r2SCAN+rVV10 gives In$_{2}$Te (P-3m1) a cell volume of 90.42 Å³, a number of formula units Z of 1 and a volume per atom of 30.14 Å³.
Stillinger-Weber (force field) predicts that ordered Hg$_{0.5}$Zn$_{0.5}$Se (Pmn2$_{1}$) has a volume of the unit cell (8 atoms) of 202.4 Å³ and a volume per atom of 25.31 Å³.
r2SCAN gives Zr10AlGaSn6 (P-31m) a cell volume of 386.8 Å³, a number of formula units Z of 1 and a volume per atom of 21.49 Å³.
MACE-MPA-0 (machine-learned potential) gives In$_{2}$Al$_{3}$PAs$_{4}$ (Cm) a unit cell volume of 500.3 Å³ and a number of formula units Z of 2.
PBE predicts that Ga$_{3}$InBi$_{4}$ (Cm) has a unit-cell volume of 562.1 Å³ and a number of formula units Z of 2.
SevenNet-0 (machine-learned potential) predicts that CaMgO2 (Fd-3m) has a unit-cell volume (Z = 16) of 762.1 Å³.
r2SCAN+rVV10 gives SnMoO5 (I-4m2) a conventional cell volume of 197.0 Å³ and a number of atoms in the cell of 14.
PBEsol predicts that TiTaFeCo (F-43m) has a volume of the conventional unit cell of 212.9 Å³ and a number of atoms in the cell of 16.
PBEsol predicts that CoMg$_{5}$O$_{6}$ (P3m1) has a conventional cell volume of 140.7 Å³ and a number of formula units Z of 1.
PBEsol predicts that Y$_{2}$SiSe (I4$_{1}$/amd) has a unit-cell volume (Z = 4) of 377.4 Å³.
r2SCAN predicts that tetragonal silver zinc titanium sulfide (Ag2ZnTiS4) (I-4) has a unit cell volume of 348.8 Å³ and a number of formula units Z of 2.
r2SCAN gives RbKCuF$_{6}$ (P312) a unit-cell volume (Z = 1) of 172.3 Å³.